Calculated properties

amorphous S40Ge35Sb25 by r²SCAN+rVV10 (remark: a learned potential made the glass; this method failed its lab check; its conductivities tend to be low) => AF thermal conductivity at 600 K 0.187 W m⁻¹ K⁻¹
rhombohedral LaAlH6 (No. 166), conduction electrons by r²SCAN+SOC => maximum power factor per unit relaxation time (PF/τ) at room temperature 20 ×10¹⁰ W/(m K² s), maximum power factor per unit relaxation time (PF/τ) at 600 K 69 ×10¹⁰ W/(m K² s), maximum power factor per unit relaxation time (PF/τ) at 900 K 110 ×10¹⁰ W/(m K² s)
Sn8O5(PO4)2 (C2/m) by r2SCAN => first-neighbor distance r(P–O) 1.54 Å, first-neighbor distance r(Sn–O) 2.10 Å
tetragonal ordered MgSn0.5Ge0.5P2 (No. 82) by r2SCAN => average Bader volume per Mg atom 6.9 Å^3, average Bader volume per Sn atom 22.3 Å^3, average Bader volume per Ge atom 16.8 Å^3, average Bader volume per P atom 33.8 Å^3
CsKPdBr4 (Pmmm) by r²SCAN+rVV10 => me* along b 0.54 m₀, electron effective mass along c 0.88 m₀, me*[100] 11 m₀
tetragonal Y4Mg3Ru (No. 123) by r2SCAN => N_4d(EF) of Y in states/(eV·Y atom) 1.03, N_4d(EF) of Ru in states/(eV·Ru atom) 0.25
tetragonal Li2BaAsP (No. 107) by r2SCAN => m* of holes parallel to the (001) plane 0.63 m₀, m*h,∥c 0.39 m₀
hexagonal SrPd2Ga3 (No. 191) by r2SCAN => reflectance at 450 nm 45 %, reflectance at 550 nm 53 %, reflectance at 633 nm 66 %, reflectance at 650 nm 68 %
Mg4TiPt5 (P4/mmm) by r2SCAN => average QTAIM charge of Mg 1.62 e, average QTAIM charge of Ti 1.52 e, average QTAIM charge of Pt -1.60 e
rhombohedral TiTa3C3Si (No. 160) by MACE-MPA-0 (machine-learned potential) (remark: without LO-TO splitting) => ω_max(Γ) 635 cm-1
Hf3Zr3VBi2 (P31m), neutral V interstitial, 27-atom cell by r2SCAN => largest atomic shift in the host crystal 0.522 Å
Sr3O(CO4) (I4/mcm), Na on Sr's site, site 8h at 0.18 0.68 0, in the growth that favours it most by r²SCAN with HSE06 band edges (remark: further charges may be stable) => formation energy (charge +1, Fermi level at VBM) 0.03 eV, formation energy (charge -1, Fermi level at VBM) 1.97 eV